formula	symmetry	functional	result
Ta5Nb2V	Pbam	DFT (r2SCAN)	energy above the convex hull 47 meV/atom; cohesive energy 7.15 eV/atom; density of states at the Fermi level 1.16 per eV per atom; bare Sommerfeld coefficient 21.92 mJ/(mol K²); ρ 13.42 g/cc; spin-orbit-corrected formation energy per atom 0.012 eV/atom
Mg2PdSi2	P4/mbm	DFT (r2SCAN)	energy above the convex hull 43 meV/atom; cohesive energy 3.73 eV/atom; density of states at the Fermi level 0.30 per eV per atom; bare Sommerfeld coefficient 3.50 mJ/(mol K²); ρ 4.19 g/cc
MgPd6Cu2	P42/mnm	DFT (r2SCAN)	energy above the convex hull 25 meV/atom; cohesive energy 4.04 eV/atom; density of states at the Fermi level 0.65 per eV per atom; bare Sommerfeld coefficient 13.77 mJ/(mol K²); ρ 10.21 g/cc
LaNiGa3	I4mm	DFT (r2SCAN)	energy above the convex hull 0.0 meV/atom; cohesive energy 4.09 eV/atom; density of states at the Fermi level 0.46 per eV per atom; bare Sommerfeld coefficient 5.45 mJ/(mol K²); ρ 7.21 g/cc
LaPd2Ga4	Pnma	DFT (r2SCAN)	energy above the convex hull 38 meV/atom; cohesive energy 4.09 eV/atom; density of states at the Fermi level 0.36 per eV per atom; bare Sommerfeld coefficient 5.88 mJ/(mol K²); ρ 8.04 g/cc
Ca2Pd2Ag3	C2/m	DFT (r2SCAN)	energy above the convex hull 43 meV/atom; cohesive energy 3.40 eV/atom; density of states at the Fermi level 0.32 per eV per atom; bare Sommerfeld coefficient 5.25 mJ/(mol K²); ρ 7.06 g/cc
ordered Hf0.5Ti0.5N	R-3m	DFT (r2SCAN)	energy above the convex hull 41 meV/atom; cohesive energy 7.05 eV/atom; density of states at the Fermi level 0.39 per eV per atom; bare Sommerfeld coefficient 1.84 mJ/(mol K²); ρ 9.95 g/cc; spin-orbit-corrected formation energy per atom -1.888 eV/atom
Sc3Ni4	R-3	DFT (r2SCAN)	energy above the convex hull 64 meV/atom; cohesive energy 4.80 eV/atom; density of states at the Fermi level 0.49 per eV per atom; bare Sommerfeld coefficient 8.19 mJ/(mol K²); ρ 5.89 g/cc
Sc2Pt2Al	Immm	DFT (r2SCAN)	energy above the convex hull 64 meV/atom; cohesive energy 5.80 eV/atom; density of states at the Fermi level 0.51 per eV per atom; bare Sommerfeld coefficient 6.05 mJ/(mol K²); ρ 9.24 g/cc; spin-orbit-corrected formation energy per atom -1.194 eV/atom
Cs2Ce4Cu4S9	C2/m	DFT (r2SCAN)	energy above the convex hull 35 meV/atom; cohesive energy 4.76 eV/atom; density of states at the Fermi level 0.20 per eV per atom; bare Sommerfeld coefficient 8.9 mJ/(mol K²); ρ 4.83 g/cc
AgPdS4	P2/c	DFT (r2SCAN)	energy above the convex hull 82 meV/atom; cohesive energy 3.26 eV/atom; density of states at the Fermi level 0.63 per eV per atom; bare Sommerfeld coefficient 8.94 mJ/(mol K²); ρ 4.74 g/cc
Mg3PtAu2	P4/mmm	DFT (r2SCAN)	energy above the convex hull 9 meV/atom; cohesive energy 3.64 eV/atom; density of states at the Fermi level 0.29 per eV per atom; bare Sommerfeld coefficient 4.08 mJ/(mol K²); ρ 10.89 g/cc; spin-orbit-corrected formation energy per atom -0.691 eV/atom
Ta3O2	Aem2	DFT (r2SCAN)	energy above the convex hull 85 meV/atom; cohesive energy 7.58 eV/atom; density of states at the Fermi level 0.05 per eV per atom; bare Sommerfeld coefficient 0.55 mJ/(mol K²); ρ 13.42 g/cc; spin-orbit-corrected formation energy per atom -1.665 eV/atom
La6Ag5Al	Cmmm	DFT (r2SCAN)	energy above the convex hull 20 meV/atom; cohesive energy 3.74 eV/atom; density of states at the Fermi level 0.81 per eV per atom; bare Sommerfeld coefficient 23.0 mJ/(mol K²); ρ 6.96 g/cc
Y2Rh4Ga3	Cmce	DFT (r2SCAN)	energy above the convex hull 0.0 meV/atom; cohesive energy 5.19 eV/atom; density of states at the Fermi level 0.33 per eV per atom; bare Sommerfeld coefficient 6.93 mJ/(mol K²); ρ 8.69 g/cc
Sr3Zn3In	C2/m	DFT (r2SCAN)	energy above the convex hull 32 meV/atom; cohesive energy 2.04 eV/atom; density of states at the Fermi level 0.63 per eV per atom; bare Sommerfeld coefficient 10.36 mJ/(mol K²); ρ 4.63 g/cc